{"formula": "PaSb2", "sg": "P4/nmm", "xc": "r²SCAN+rVV10", "middle principal plasma frequency normalised by the highest": 1, "solar absorptance of a flat surface [%]": 48, "T_vis (daylight, 10 nm thick film) [%]": 19, "plasmonic FOM (−Re ε/Im ε) at 633 nm": 0.00, "R(633 nm) [%]": 52, "polarization-dependent reflectance difference (633 nm) [points]": 3}
{"formula": "Zr4GaC2", "sg": "Cmcm", "xc": "r²SCAN", "middle principal plasma frequency normalised by the highest": 0.69, "solar absorptance of a flat surface [%]": 52, "T_vis (daylight, 10 nm thick film) [%]": 31, "plasmonic FOM (−Re ε/Im ε) at 633 nm": 0.00, "R(633 nm) [%]": 43, "polarization-dependent reflectance difference (633 nm) [points]": 8}
{"formula": "TaZn2Ga", "sg": "P4/mmm", "xc": "r²SCAN", "middle principal plasma frequency normalised by the highest": 1, "solar absorptance of a flat surface [%]": 49, "T_vis (daylight, 10 nm thick film) [%]": 25, "plasmonic FOM (−Re ε/Im ε) at 300 nm": 0.00, "R(300 nm) [%]": 42, "polarization-dependent reflectance difference (300 nm) [points]": 8}
{"formula": "Tb2Au2Sn", "sg": "P4/mbm", "xc": "r²SCAN", "middle principal plasma frequency normalised by the highest": 0.52, "solar absorptance of a flat surface [%]": 38, "T_vis (daylight, 10 nm thick film) [%]": 22, "plasmonic FOM (−Re ε/Im ε) at 633 nm": 0.01, "R(633 nm) [%]": 60, "polarization-dependent reflectance difference (633 nm) [points]": 8}
{"formula": "Ti3Re2Cd", "sg": "P4/mmm", "xc": "r²SCAN", "middle principal plasma frequency normalised by the highest": 1, "solar absorptance of a flat surface [%]": 46, "T_vis (daylight, 10 nm thick film) [%]": 14, "plasmonic FOM (−Re ε/Im ε) at 633 nm": 0.00, "R(633 nm) [%]": 56, "polarization-dependent reflectance difference (633 nm) [points]": 4}
{"formula": "Ti2Cu3", "sg": "P4/nmm", "xc": "r²SCAN+rVV10", "middle principal plasma frequency normalised by the highest": 1, "solar absorptance of a flat surface [%]": 46, "T_vis (daylight, 10 nm thick film) [%]": 21, "plasmonic FOM (−Re ε/Im ε) at 1550 nm": 0.00, "R(1550 nm) [%]": 55, "polarization-dependent reflectance difference (1550 nm) [points]": 4}
{"formula": "FeCo7", "sg": "Fm-3m", "xc": "r²SCAN", "middle principal plasma frequency normalised by the highest": 1, "solar absorptance of a flat surface [%]": 31, "T_vis (daylight, 10 nm thick film) [%]": 22, "plasmonic FOM (−Re ε/Im ε) at 633 nm": 0.48, "R(633 nm) [%]": 65, "polarization-dependent reflectance difference (633 nm) [points]": 0}
{"formula": "Nb5Si3", "sg": "I4/mcm", "xc": "r²SCAN", "middle principal plasma frequency normalised by the highest": 0.95, "solar absorptance of a flat surface [%]": 43, "T_vis (daylight, 10 nm thick film) [%]": 24.8, "plasmonic FOM (−Re ε/Im ε) at 555 nm": 0.00, "R(555 nm) [%]": 50, "polarization-dependent reflectance difference (555 nm) [points]": 0}
{"formula": "Sr7Sn3O2", "sg": "Cmmm", "xc": "r²SCAN", "middle principal plasma frequency normalised by the highest": 0.77, "solar absorptance of a flat surface [%]": 63, "T_vis (daylight, 200 nm thick film) [%]": 0.00, "plasmonic FOM (−Re ε/Im ε) at 555 nm": 0.00, "R(555 nm) [%]": 39, "polarization-dependent reflectance difference (555 nm) [points]": 14}